| formula | symmetry | method | result |
|---|---|---|---|
| CdHgTe4Zn2 | Pm | DFT-PBEsol | unit cell volume 247.8 Å³; number of formula units Z 1 |
| Cu2SbSn | P-6m2 | DFT-HSE06 | unit cell volume 77.09 Å³; number of atoms in the cell 4 |
| AsBa2LaO6 | Fm-3m | DFT-PBEsol | unit cell volume (40 atoms) 590.7 Å³ |
| HNaSe | P2_1/m | DFT-r2SCAN | unit cell volume 116.0 Å³; number of formula units Z 2 |
| MnHfSe4 | P2/m | r2SCAN+rVV10 | unit cell volume 139.4 Å³; number of atoms in the cell 6 |
| CaMgSn | P4/nmm | DFT-r2SCAN | unit cell volume 164.8 Å³; number of atoms in the cell 6 |
| FeNiO4Rb2 | I-4 | DFT-PBE | unit cell volume 270.7 Å³; number of formula units Z 2 |
| Ga2Pd2ScY | P-3m1 | PET-OMat-S (machine-learned potential) | unit cell volume (Z = 1) 113.4 Å³ |